DFT results

| formula | symmetry | method | result | lab value |
|---|---|---|---|---|
| Ba2ZnAs2 | Ibam | harmonic phonons in HSE06 (as a correction to r²SCAN's) | vibrational contribution to the entropy at T = 298 K at the HSE06 level 218.5 J/(mol K); heat capacity at 298 K in the harmonic approximation (HSE06) 121.5 J/(mol K); upper-to-lower edge frequency ratio of the lowest phonon band gap (HSE06, 1 if no gap) 1; highest Γ-point phonon frequency without LO-TO splitting (HSE06) 194 1/cm; frequency of the most unstable phonon mode in HSE06 (negative, or 0 if all modes are stable) 0 1/cm; lowest HSE06 optical phonon frequency at Γ (negative if imaginary) 63 1/cm | - |
| Zn2SnSiAs4 | I-4 | harmonic phonons in HSE06 (as a correction to r²SCAN's) | vibrational contribution to the entropy at T = 298 K at the HSE06 level 261.6 J/(mol K); heat capacity at 298 K in the harmonic approximation (HSE06) 184.0 J/(mol K); upper-to-lower edge frequency ratio of the lowest phonon band gap (HSE06, 1 if no gap) 1.47; highest Γ-point phonon frequency without LO-TO splitting (HSE06) 386 1/cm; frequency of the most unstable phonon mode in HSE06 (negative, or 0 if all modes are stable) 0 1/cm; lowest HSE06 optical phonon frequency at Γ (negative if imaginary) 72 1/cm | - |
| Cu2ZnSiTe2S2 | C2 | harmonic phonons in HSE06 (as a correction to r²SCAN's) | vibrational contribution to the entropy at T = 298 K at the HSE06 level 272.0 J/(mol K); heat capacity at 298 K in the harmonic approximation (HSE06) 183.2 J/(mol K); upper-to-lower edge frequency ratio of the lowest phonon band gap (HSE06, 1 if no gap) 1.06; highest Γ-point phonon frequency without LO-TO splitting (HSE06) 481 1/cm; frequency of the most unstable phonon mode in HSE06 (negative, or 0 if all modes are stable) 0 1/cm; lowest HSE06 optical phonon frequency at Γ (negative if imaginary) 66 1/cm | - |
| CuFeO3 | R-3 | HSE06, harmonic | vibrational contribution to the entropy at T = 298 K at the HSE06 level 82.0 J/(mol K); upper-to-lower edge frequency ratio of the lowest phonon band gap (HSE06, 1 if no gap) 1; highest Γ-point phonon frequency without LO-TO splitting (HSE06) 645 1/cm; frequency of the most unstable phonon mode in HSE06 (negative, or 0 if all modes are stable) 0 1/cm; lowest HSE06 optical phonon frequency at Γ (negative if imaginary) 189 1/cm; ⟨ω_ph⟩ (HSE06) 370 1/cm | - |
| calcite-type GaBO3 | - | harmonic phonons in HSE06 (as a correction to r²SCAN's) | vibrational contribution to the entropy at T = 298 K at the HSE06 level 61.5 J/(mol K); heat capacity at 298 K in the harmonic approximation (HSE06) 75.0 J/(mol K); upper-to-lower edge frequency ratio of the lowest phonon band gap (HSE06, 1 if no gap) 1.21; highest Γ-point phonon frequency without LO-TO splitting (HSE06) 1271 1/cm; frequency of the most unstable phonon mode in HSE06 (negative, or 0 if all modes are stable) 0 1/cm; lowest HSE06 optical phonon frequency at Γ (negative if imaginary) 220 1/cm | - |
| FeAl2O4 | I41/amd | harmonic phonons in HSE06 (with PBEsol+U's Born charges) | vibrational contribution to the entropy at T = 298 K at the HSE06 level 95.2 J/(mol K); heat capacity at 298 K in the harmonic approximation (HSE06) 119.7 J/(mol K); upper-to-lower edge frequency ratio of the lowest phonon band gap (HSE06, 1 if no gap) 1; highest Γ-point phonon frequency without LO-TO splitting (HSE06) 786 1/cm; frequency of the most unstable phonon mode in HSE06 (negative, or 0 if all modes are stable) 0 1/cm; lowest HSE06 optical phonon frequency at Γ (negative if imaginary) 177 1/cm | FeAl2O4 (Fd-3m): heat capacity = 29.53 cal/(mol K) (298 K); FeAl2O4 (spinel): standard entropy = 113.9 J/(mol K) (298 K, normal spinel, includes magnetic entropy) |
| Na4FeO4 | P-1 | harmonic phonons in HSE06 (with PBEsol+U's Born charges) | vibrational contribution to the entropy at T = 298 K at the HSE06 level 212.4 J/(mol K); heat capacity at 298 K in the harmonic approximation (HSE06) 187.2 J/(mol K); upper-to-lower edge frequency ratio of the lowest phonon band gap (HSE06, 1 if no gap) 1.38; highest Γ-point phonon frequency without LO-TO splitting (HSE06) 709 1/cm; frequency of the most unstable phonon mode in HSE06 (negative, or 0 if all modes are stable) 0 1/cm; lowest HSE06 optical phonon frequency at Γ (negative if imaginary) 60 1/cm | - |
| InAl(BO3)2 | R-3 | harmonic phonons in HSE06 (as a correction to r²SCAN's) | vibrational contribution to the entropy at T = 298 K at the HSE06 level 121 J/(mol K); heat capacity at 298 K in the harmonic approximation (HSE06) 148 J/(mol K); upper-to-lower edge frequency ratio of the lowest phonon band gap (HSE06, 1 if no gap) 1.14; highest Γ-point phonon frequency without LO-TO splitting (HSE06) 1277 1/cm; frequency of the most unstable phonon mode in HSE06 (negative, or 0 if all modes are stable) 0 1/cm; lowest HSE06 optical phonon frequency at Γ (negative if imaginary) 199 1/cm | - |
| Ba4MnTiO8 | Cmmm | harmonic phonons in HSE06 (as a correction to r²SCAN's, with PBEsol+U's Born charges) | vibrational contribution to the entropy at T = 298 K at the HSE06 level 336 J/(mol K); heat capacity at 298 K in the harmonic approximation (HSE06) 291 J/(mol K); upper-to-lower edge frequency ratio of the lowest phonon band gap (HSE06, 1 if no gap) 1.03; highest Γ-point phonon frequency without LO-TO splitting (HSE06) 714 1/cm; frequency of the most unstable phonon mode in HSE06 (negative, or 0 if all modes are stable) 0 1/cm; lowest HSE06 optical phonon frequency at Γ (negative if imaginary) 32 1/cm | - |
| Sr6CdZr(BO3)6 | R-3 | harmonic phonons in HSE06 (as a correction to r²SCAN's) | vibrational contribution to the entropy at T = 298 K at the HSE06 level 653 J/(mol K); heat capacity at 298 K in the harmonic approximation (HSE06) 547 J/(mol K); upper-to-lower edge frequency ratio of the lowest phonon band gap (HSE06, 1 if no gap) 1.03; highest Γ-point phonon frequency without LO-TO splitting (HSE06) 1367 1/cm; frequency of the most unstable phonon mode in HSE06 (negative, or 0 if all modes are stable) 0 1/cm; lowest HSE06 optical phonon frequency at Γ (negative if imaginary) 66 1/cm | - |
| Sr6CdHf(BO3)6 | R-3 | harmonic phonons in HSE06 (as a correction to r²SCAN's) | vibrational contribution to the entropy at T = 298 K at the HSE06 level 656 J/(mol K); heat capacity at 298 K in the harmonic approximation (HSE06) 547 J/(mol K); upper-to-lower edge frequency ratio of the lowest phonon band gap (HSE06, 1 if no gap) 1.41; highest Γ-point phonon frequency without LO-TO splitting (HSE06) 1366 1/cm; frequency of the most unstable phonon mode in HSE06 (negative, or 0 if all modes are stable) 0 1/cm; lowest HSE06 optical phonon frequency at Γ (negative if imaginary) 69 1/cm | - |
| monoclinic FeAsO4 | P21/c | harmonic phonons in HSE06 (as a correction to r²SCAN's, with PBEsol+U's Born charges) | vibrational contribution to the entropy at T = 298 K at the HSE06 level 109.8 J/(mol K); heat capacity at 298 K in the harmonic approximation (HSE06) 106.8 J/(mol K); upper-to-lower edge frequency ratio of the lowest phonon band gap (HSE06, 1 if no gap) 1.29; highest Γ-point phonon frequency without LO-TO splitting (HSE06) 982 1/cm; frequency of the most unstable phonon mode in HSE06 (negative, or 0 if all modes are stable) 0 1/cm; lowest HSE06 optical phonon frequency at Γ (negative if imaginary) 87 1/cm | FeAsO4 (phase not stated): standard entropy = 161.54 J/(mol K) (298 K), heat capacity = 117.05 J/(mol K) (298 K) |